At the r²SCAN level, Hf$_{4}$GaC$_{2}$ in P6$_{3}$/mmc shows a unit cell volume of 227.5 Å³, a number of formula units Z of 2 and a volume per atom of 16.25 Å³.
At the rev-vdW-DF2 level, Ca$_{4}$SbAsO in I4mm shows a unit cell volume of 334.9 Å³, a number of atoms in the cell of 14 and a volume per atom of 23.92 Å³.
At the GAM level, Mg2CdSnSe4 in Pmm2 shows a unit cell volume of 199.9 Å³ and a number of formula units Z of 1.
According to r²SCAN, LuZrH3 in R-3m has a unit cell volume (hexagonal axes, Z = 12) of 687.6 Å³.
At the r2SCAN+D3(BJ) level, AgAlP$_{2}$Se$_{5}$S in P1 shows a unit cell volume of 228.8 Å³ and a number of atoms in the cell of 10.
At the r²SCAN level, BaPt2InSn in P4/nmm shows a unit cell volume of 244.3 Å³ and a number of atoms in the cell of 10.
According to PBE+D3, GaAlP2 in R3m has a unit cell volume (hexagonal axes) of 494.7 Å³ and a number of atoms in the cell of 24.
According to MACE-MPA-0 (machine-learned potential), LaPt$_{3}$Ga$_{2}$ in P6/mmm has a unit cell volume of 111.6 Å³ and a number of atoms in the cell of 6.
At the r2SCAN+D4 level, Al2NP in Cm shows a unit cell volume (Z = 4) of 233.3 Å³.
At the r2SCAN+rVV10 level, C$_{8}$H$_{8}$Br in C222 shows a unit cell volume (Z = 2) of 374.7 Å³ and a volume per atom of 11.02 Å³.
At the r²SCAN level, Ba$_{3}$GaO$_{5}$ in I4/mcm shows a unit cell volume (Z = 4) of 620.3 Å³ and a volume per atom of 17.23 Å³.
At the r2SCAN+rVV10 level, Th$_{3}$Ni$_{4}$I in P-6m2 shows a unit cell volume of 180.7 Å³, a number of atoms in the cell of 8 and a volume per atom of 22.59 Å³.
At the r²SCAN level, Zn$_{6}$Se$_{5}$Te in P-3m1 shows a unit cell volume of 234.8 Å³, a number of atoms in the cell of 12 and a volume per atom of 19.56 Å³.
At the r²SCAN level, barium metasilicate in P2$_{1}$/c shows a unit cell volume of 617.6 Å³ and a number of atoms in the cell of 40.
According to PBE+D3(BJ), TiPtSe$_{4}$ in P2/m has a unit cell volume of 124.5 Å³, a number of formula units Z of 1 and a volume per atom of 20.75 Å³.
At the LDA level, NiBiTe in Pmn21 shows a unit cell volume of 131.2 Å³ and a number of atoms in the cell of 6.
According to r2SCAN+U, BiWO$_{4}$ in Cmcm has a unit cell volume of 329.8 Å³, a number of atoms in the cell of 24 and a volume per atom of 13.74 Å³.
According to r²SCAN, MnFeSe$_{2}$ in P-4m2 has a unit cell volume of 94.40 Å³ and a number of formula units Z of 1.
According to r2SCAN+D4, Th$_{2}$C in R-3m has a unit cell volume (hexagonal axes) of 222.4 Å³ and a number of atoms in the cell of 9.
At the PBEsol level, BaSrZr$_{2}$O$_{6}$ in P4/mmm shows a unit cell volume of 143.7 Å³ and a number of atoms in the cell of 10.
According to mBEEF, SnSi6C in P3m1 has a unit cell volume of 152.3 Å³ and a number of formula units Z of 1.
According to RPBE, B$_{2}$NP in P3m1 has a unit cell volume (Z = 1) of 35.61 Å³.
According to PBEsol, TiMnIrRu in F-43m has a unit cell volume of 220.6 Å³ and a number of atoms in the cell of 16.
According to MACE-MPA-0 (machine-learned potential), RbYbS$_{2}$ in P6$_{3}$/mmc (remark: doubtful: it relaxed to a cell whose proportions differ from the given one's by over 8%) has a unit cell volume of 237.1 Å³, a number of formula units Z of 2 and a volume per atom of 29.64 Å³.